{"formula": "LaAu₄Sb₂", "sg": "No. 166", "xc": "DFT-r2SCAN", "cell volume (hexagonal axes, 21 atoms) [Å³]": 490.6, "volume per atom [Å³]": 23.36}
{"formula": "SiSeS", "sg": "No. 154", "xc": "DFT-r2SCAN", "cell volume (Z = 12) [Å³]": 1419}
{"formula": "Ba₂Zn₅Ga₃", "sg": "No. 115", "xc": "DFT-r2SCAN", "cell volume (10 atoms) [Å³]": 219.1}
{"formula": "Cd3Zn2Sn", "sg": "P4/mmm", "xc": "PET-MAD-S 1.6 (machine-learned potential)", "cell volume [Å³]": 120.8, "number of atoms in the cell": 6, "volume per atom [Å³]": 20.13}
{"formula": "SrIrNiZn", "sg": "No. 160", "xc": "BEEF-vdW", "cell volume (hexagonal axes, 12 atoms) [Å³]": 251.6}
{"formula": "(C₂H₆O₂Se)(CH₄O₂Se)", "sg": "No. 1", "xc": "r2SCAN+D4", "cell volume (Z = 1) [Å³]": 193.8}
{"formula": "Li3AuO", "sg": "Pm-3m", "xc": "DFT-PBEsol", "cell volume [Å³]": 59.54, "number of formula units Z": 1}
{"formula": "TaSbSe₅", "sg": "No. 107", "xc": "DFT-PBEsol", "cell volume [Å³]": 624.1, "number of atoms in the cell": 14, "volume per atom [Å³]": 44.58}
{"formula": "CrNi₄", "sg": "No. 87", "xc": "DFT-PBEsol", "cell volume (Z = 2) [Å³]": 104.1}
{"formula": "FeCoSi", "sg": "No. 194", "xc": "DFT-r2SCAN", "remark": "doubtful", "cell volume (Z = 2) [Å³]": 66.63, "volume per atom [Å³]": 11.11}
{"formula": "Rb2CsTeH", "sg": "P4/mmm", "xc": "DFT (LDA)", "cell volume (5 atoms) [Å³]": 167.5, "volume per atom [Å³]": 33.49}
{"formula": "MgInSn", "sg": "No. 107", "xc": "DFT-r2SCAN", "cell volume (6 atoms) [Å³]": 146.9}